* rock-salt yttrium arsenide in Fm-3m, -4.5% biaxial strain in the (001) plane, other dimensions held: PBEsol ΔE vs. the undeformed cell 78.42 meV/atom, average in-plane normal stress (+ tensile, − compressive) -13.34 GPa
* Ti in P6/mmm, +1% uniaxial strain along [1-100], other dimensions held: GFN1-xTB (tight binding) ΔE vs. the undeformed cell 2.051 meV/atom, uniaxial stress σ (positive in tension) 2.224 GPa
* antifluorite lithium selenide, -2% uniaxial strain along [111]: PET-MAD-S 1.6 (machine-learned potential) ΔE vs. the undeformed cell 1.484 meV/atom, uniaxial stress σ (positive in tension) -1.389 GPa
* InP (indium phosphide), +2% uniaxial strain along [111], other dimensions held: LDA ΔE vs. the undeformed cell 4.043 meV/atom, uniaxial stress σ (positive in tension) 2.547 GPa
* zinc-blende BP in F-43m, +2.4% uniaxial strain along [001]: PET-MAD-S 1.6+D3(BJ) (machine-learned potential) ΔE vs. the undeformed cell 6.343 meV/atom, uniaxial stress σ (positive in tension) 7.347 GPa
* LuIn3 in Pm-3m, -3.6% biaxial strain in the (001) plane: CHGNet 0.3.0 (machine-learned potential) ΔE vs. the undeformed cell 5.021 meV/atom, average in-plane normal stress (+ tensile, − compressive) -1.054 GPa
* α-quartz SiO2 in P3121, -1.5% biaxial strain in the (0001) plane, other dimensions held: Vashishta (force field) ΔE vs. the undeformed cell 1.614 meV/atom, average in-plane normal stress (+ tensile, − compressive) -1.419 GPa
* antifluorite Rb2Se in Fm-3m, +1.2% biaxial strain in the (001) plane: PBE ΔE vs. the undeformed cell 0.826 meV/atom, average in-plane normal stress (+ tensile, − compressive) 0.328 GPa
* rock-salt BaSe in Fm-3m, -1.5% biaxial strain in the (001) plane: PET-MAD-S 1.6+D3(BJ) (machine-learned potential) ΔE vs. the undeformed cell 5.491 meV/atom, average in-plane normal stress (+ tensile, − compressive) -1.718 GPa
* corundum vanadium sesquioxide in R-3c, -3% biaxial strain in the (10-10) plane: MACE-MPA-0 (machine-learned potential) ΔE vs. the undeformed cell 14.35 meV/atom, average in-plane normal stress (+ tensile, − compressive) -7.266 GPa
* Rh3Co7 in P3m1, +1% biaxial strain in the (0001) plane: PET-OMat-S (machine-learned potential) ΔE vs. the undeformed cell 2.664 meV/atom, average in-plane normal stress (+ tensile, − compressive) 3.519 GPa
* sillimanite (Al2SiO5), +1.5% biaxial strain in the (100) plane: SevenNet-0 (machine-learned potential) ΔE vs. the undeformed cell 4.269 meV/atom, average in-plane normal stress (+ tensile, − compressive) 4.217 GPa